First-principles data

At the PBEsol level, Si3Ge5 (Pmm2) shows a cell volume of 174.4 Å³ and a number of formula units Z of 1. According to r2SCAN+rVV10, FeCu3S4 (I-42m) has a unit cell volume (Z = 2) of 278.4 Å³. According to r2SCAN+rVV10, PtCaN (Amm2) has a unit cell volume of 212.2 Å³ and a number of atoms in the cell of 12. At the PET-MAD-S 1.6 (machine-learned potential) level, Hf2Ge3SiN8 (Pm) shows a volume of the conventional unit cell of 187.7 Å³, a number of formula units Z of 1 and a volume per atom of 13.41 Å³. According to r2SCAN, HgAg2GeTe2S2 (C2) has a conventional cell volume (Z = 2) of 433.4 Å³. At the r2SCAN level, ordered Sc2Te0.5Se2.5 (C2) shows a volume of the unit cell of 507.3 Å³ and a number of atoms in the cell of 20. According to r2SCAN, MnCu6La4S10 (P-1) has a unit-cell volume of 406.8 Å³ and a number of formula units Z of 1. At the MACE-MPA-0 (machine-learned potential) level, Ir2FeHf (P4/mmm) shows a cell volume V of 60.78 Å³ and a number of formula units Z of 1. At the AM05 level, Cs5F4Br (C2/m) shows a volume of the unit cell (Z = 2) of 633.9 Å³. At the r2SCAN+D4 level, α-germanium monotelluride shows a cell volume (hexagonal axes) of 167.9 Å³, a number of formula units Z of 3 and a volume per atom of 27.99 Å³. At the LAK level, fluorite-type platinum dialuminide (Fm-3m) shows a conventional cell volume (12 atoms) of 207.5 Å³ and a volume per atom of 17.29 Å³. According to r2SCAN, ZrCuTe2 (P-3m1) has a unit cell volume (4 atoms) of 93.68 Å³. According to PBEsol, NiPdFe (I4mm) has a cell volume (Z = 2) of 73.35 Å³ and a volume per atom of 12.23 Å³. At the PBEsol level, V10Ru (C2/m) shows a unit cell volume of 284.0 Å³ and a number of atoms in the cell of 22. According to HSEsol, BiInAu2 (P-6m2) has a cell volume (Z = 1) of 92.94 Å³ and a volume per atom of 23.24 Å³. At the r2SCAN level, GaCoLa5 (C2/c) shows a unit cell volume of 837.8 Å³ and a number of atoms in the cell of 28. According to PBEsol, fluorite-type lutetium dihydride has a unit-cell volume of 121.9 Å³ and a number of formula units Z of 4. At the PET-OMAD-S (machine-learned potential) level, Zn2Rh4TiMg (P4/mmm) shows a unit-cell volume of 109.3 Å³ and a number of atoms in the cell of 8. At the r2SCAN level, La2Pd2GeAs (P-6m2) shows a conventional cell volume of 137.0 Å³ and a number of formula units Z of 1. According to r2SCAN, V3Th2KO12 (C2/c) has a volume of the conventional unit cell (Z = 4) of 1052 Å³. At the PBE0 level, magnetoplumbite-type barium ferrite shows a unit cell volume (Z = 2) of 695.7 Å³ and a volume per atom of 10.87 Å³. At the HSE06 level, Ag2Cu (I4/mmm) shows a unit cell volume of 95.21 Å³ and a number of formula units Z of 2. At the PBE level, cesium auride (Pm-3m) shows a cell volume (Z = 1) of 83.66 Å³ and a volume per atom of 41.83 Å³. At the r2SCAN+rVV10 level, WNaOF2 (Pna21) shows a unit-cell volume (Z = 4) of 244.6 Å³. According to r2SCAN+D3(BJ), PtTaTiS6 (P1) has a unit-cell volume of 174.8 Å³ and a number of atoms in the cell of 9. At the r2SCAN+D4 level, Pt3As2Se9 (P31m) shows a unit cell volume of 341.0 Å³ and a number of formula units Z of 1. According to PBEsol, Al6P3AsSb2 (P3m1) has a unit cell volume of 283.2 Å³ and a number of atoms in the cell of 12. At the PBE level, AlBNP (P3m1) shows a unit-cell volume of 46.55 Å³ and a number of atoms in the cell of 4. According to SOGGA, copper(I) tetrachloroaluminate (I-4) has a cell volume (12 atoms) of 290.0 Å³. According to PBEsol, NaNCO (R3m) has a volume of the conventional unit cell (hexagonal axes) of 171.4 Å³ and a number of formula units Z of 3. According to MS2, Ga2ZnTi (P4/mmm) has a unit cell volume (Z = 1) of 58.86 Å³. According to PET-OMat-S (machine-learned potential), SrBaSi (F-43m) has a cell volume V of 481.7 Å³ and a number of atoms in the cell of 12.